Task: estimate the DFT-PBE result for monoclinic ZrO2 (P21/c).
Answer: unit cell volume (12 atoms) 144.4 Å³

Task: estimate the DFT (r2SCAN) result for trigonal KEuPt₂P₂ (potassium europium platinum phosphide) (P3̄m1).
Answer: unit-cell volume (Z = 1) 134.2 Å³

Task: estimate the DFT (r2SCAN) result for Sc2V3Si4 (P41212).
Answer: unit-cell volume 533.5 Å³, number of atoms in the cell 36 and volume per atom 14.82 Å³

Task: estimate the DFT (r2SCAN) result for trigonal Ba₃Sc₂IrO₉ (barium scandium iridium oxide) (P3̄m1).
Answer: cell volume V (Z = 2) 418.2 Å³

Q: What does DFT-PBEsol give for tetragonal intermetallic NbAu₃ (P4/mmm)?
A: The unit cell volume (4 atoms) is 67.95 Å³.

Task: estimate the r2SCAN+rVV10 result for tetragonal La₂O (lanthanum oxide) (P4/mmm).
Answer: unit-cell volume 68.16 Å³ and number of atoms in the cell 3

Task: estimate the r2SCAN+SOC result for Nb2V2GeSi (P4mm).
Answer: unit-cell volume (6 atoms) 89.96 Å³ and volume per atom 14.99 Å³

Task: estimate the DFT (r2SCAN) result for monoclinic Ge₂SeTe (Cm).
Answer: unit-cell volume 624.9 Å³ and number of formula units Z 6